DFT results

* Rb3BiU3Se8 (space group R-3m): r2SCAN+rVV10 transport spin polarization Pt 100 %
* Eu3Sc2O7 (space group Cmc21): r²SCAN transport spin polarization Pt 63 %